When Cs substituting for Ba in cubic perovskite BaMoO3 in Pm-3m (1 in 8) is calculated with r2SCAN-L, the density of states within about 0.4 eV of the Fermi energy is 0.396 states/eV per atom.

When La3Au2Ag3 in P-62m is calculated with r2SCAN, the density of states within about 0.4 eV of the Fermi energy is 0.729 states/eV per atom.

We ran HISS on V6Cr5Zn in Immm and found that its density of states within about 0.4 eV of the Fermi energy is 0.624 states/eV per atom.

We ran LDA on Ti2WP2 in P4/mbm and found that its density of states within about 0.4 eV of the Fermi energy is 0.577 states/eV per atom.

When a neutral Hf vacancy in Hf3Zr3PdSb2 in P31m (27-atom cell) is calculated with HSE06, the density of states within about 0.4 eV of the Fermi energy is 0.557 states/eV per atom.

When Zn replacing Si (Zn_Si) in Mn5Si3-type Si3Y5 (1 out of 12) is calculated with LDA, the density of states within about 0.4 eV of the Fermi energy is 0.751 states/eV per atom.

We ran r2SCAN on Y substituting for Sr in Sr4SbAs in P4/mmm (1 in 16) (remark: doubtful: the average over energy may be far from the value at the Fermi level itself, and can even change the other way) and found that its density of states within about 0.4 eV of the Fermi energy is 0.488 states/eV per atom.

We ran HSE06 on Mg2Ga in P31c and found that its density of states within about 0.4 eV of the Fermi energy is 0.279 states/eV per atom.